Simulation summary

Formula; Theory; Remark; Result
amorphous Ta39Si37Hf24 oxide; r²SCAN with HSE06's shift; a learned potential made the glass; "calculated optical band gap (Tauc) 5.051 eV; refractive index at a wavelength of 633 nm 1.830"
amorphous Si67B26Al7 oxide; r²SCAN with HSE06's shift; a learned potential made the glass; "calculated optical band gap (Tauc) 7.607 eV; refractive index at a wavelength of 633 nm 1.476"
amorphous 35.1Al2O3-64.9SiO2 (mol%); r²SCAN with HSE06's shift; a learned potential made the glass; "calculated optical band gap (Tauc) 6.212 eV; refractive index at a wavelength of 633 nm 1.569"
amorphous 62.8SiO2-16.3B2O3-20.9CaO (mol%); r²SCAN with HSE06's shift; a learned potential made the glass; "calculated optical band gap (Tauc) 7.146 eV; refractive index at a wavelength of 633 nm 1.534"
amorphous 67SiO2-11.7Al2O3-21.2CaO (mol%); r²SCAN with HSE06's shift; a learned potential made the glass; "calculated optical band gap (Tauc) 6.671 eV; refractive index at a wavelength of 633 nm 1.563"
amorphous Al52Hf48 oxide; r²SCAN with HSE06's shift; a learned potential made the glass; "calculated optical band gap (Tauc) 5.751 eV; refractive index at a wavelength of 633 nm 1.904"
amorphous 72SnO2-28MgO (mol%); r²SCAN with HSE06's shift; a learned potential made the glass; "calculated optical band gap (Tauc) 2.683 eV; refractive index at a wavelength of 633 nm 1.968"
amorphous 44.4B2O3-14.3Al2O3-28.6MgO-12.7SiO2 (mol%); r²SCAN with HSE06's shift; a learned potential made the glass; "calculated optical band gap (Tauc) 6.904 eV; refractive index at a wavelength of 633 nm 1.556"
a-Si44Te56; r²SCAN with HSE06's shift; "a learned potential made the glass; this method failed a lab check: Tauc gap, between like materials"; calculated optical band gap (Tauc) 1.214 eV
amorphous 34.5SiO2-14.9Ta2O5-28.7HfO2-21.8TiO2 (mol%); r²SCAN with HSE06's shift; a learned potential made the glass; "calculated optical band gap (Tauc) 4.554 eV; refractive index at a wavelength of 633 nm 1.957"
a-As24Ge19Sb11Se46; r²SCAN with HSE06's shift; "a learned potential made the glass; this method failed a lab check: Tauc gap, between like materials"; calculated optical band gap (Tauc) 1.197 eV
amorphous Hf70Mg22Si8 oxynitride with 20% N; r²SCAN with HSE06's shift; a learned potential made the glass; "calculated optical band gap (Tauc) 4.158 eV; refractive index at a wavelength of 633 nm 2.101"